First-principles data

a-HfSiO4, Cl_i center, mean over sites | HSE06 (remark: this method missed its lab check; a learned potential made the glass; only 2 of 6 sites gave a value) | vertical CTL (-1 → 0) vs. VBM: 0.10 eV | vertical transition level (-1 → 0), depth below the conduction band minimum: 5.87 eV
a-Al2O3, Sr_Al center, mean over sites | HSE06 (remark: this method missed its lab check; a learned potential made the glass) | vertical CTL (0 → -1) vs. VBM: 2.89 eV | vertical transition level (0 → -1), depth below the conduction band minimum: 2.56 eV
a-Al2HfO5, Co_Al center, mean over sites | HSE06 (remark: this method missed its lab check; a learned potential made the glass; only 1 of 6 sites gave a value) | vertical CTL (0 → +1) vs. VBM: -0.04 eV | vertical transition level (0 → +1), depth below the conduction band minimum: 5.92 eV
amorphous SrTiO3, interstitial C, mean over sites | HSE06 (remark: this method missed its lab check; a learned potential made the glass; only 1 of 6 sites gave a value) | vertical CTL (-2 → -3) vs. VBM: 5.67 eV | vertical transition level (-2 → -3), depth below the conduction band minimum: -0.66 eV
amorphous Ta2O5, interstitial Ti, mean over sites | HSE06 (remark: this method missed its lab check; a learned potential made the glass; only 3 of 6 sites gave a value) | vertical CTL (+1 → +2) vs. VBM: 3.24 eV | vertical transition level (+1 → +2), depth below the conduction band minimum: 1.70 eV | vertical CTL (0 → +1) vs. VBM: 3.91 eV | vertical transition level (0 → +1), depth below the conduction band minimum: 0.94 eV
a-Al2SiO5, Zn_Al center, mean over sites | HSE06 (remark: this method missed its lab check; a learned potential made the glass; HSE06 spreads holes too much in silica; only 3 of 6 sites gave a value) | vertical CTL (0 → -1) vs. VBM: 2.65 eV | vertical transition level (0 → -1), depth below the conduction band minimum: 3.09 eV
a-Zr2Al2O7, B_i center, mean over sites | HSE06 (remark: this method missed its lab check; a learned potential made the glass; only 2 of 6 sites gave a value) | vertical CTL (+2 → +1) vs. VBM: 4.94 eV | vertical transition level (+2 → +1), depth below the conduction band minimum: 0.42 eV
a-ZnSnO3, V_Sn center, mean over sites | HSE06 (remark: this method missed its lab check; a learned potential made the glass; only 3 of 6 sites gave a value) | vertical CTL (-4 → -3) vs. VBM: 0.82 eV | vertical transition level (-4 → -3), depth below the conduction band minimum: 1.69 eV
a-TiO2, Eu_Ti center, mean over sites | HSE06 (remark: this method missed its lab check; a learned potential made the glass) | vertical CTL (0 → -1) vs. VBM: 2.73 eV | vertical transition level (0 → -1), depth below the conduction band minimum: 1.51 eV | vertical CTL (-2 → -1) vs. VBM: 2.87 eV | vertical transition level (-2 → -1), depth below the conduction band minimum: 1.37 eV
a-HfO2, Te_Hf center, mean over sites | HSE06 (remark: this method missed its lab check; a learned potential made the glass) | vertical CTL (+2 → +1) vs. VBM: 4.19 eV | vertical transition level (+2 → +1), depth below the conduction band minimum: 1.43 eV | vertical CTL (+1 → +2) vs. VBM: 0.98 eV | vertical transition level (+1 → +2), depth below the conduction band minimum: 4.64 eV | vertical CTL (+1 → 0) vs. VBM: 3.15 eV | vertical transition level (+1 → 0), depth below the conduction band minimum: 2.47 eV
a-La2Si2O7, Al_Si center, mean over sites | HSE06 (remark: this method missed its lab check; a learned potential made the glass; only 2 of 6 sites gave a value) | vertical CTL (0 → -1) vs. VBM: 3.06 eV | vertical transition level (0 → -1), depth below the conduction band minimum: 2.97 eV
a-Sc2O3, Y_Sc center, mean over sites | HSE06 (remark: this method missed its lab check; a learned potential made the glass; only 3 of 6 sites gave a value) | vertical CTL (+1 → 0) vs. VBM: 2.77 eV | vertical transition level (+1 → 0), depth below the conduction band minimum: 2.77 eV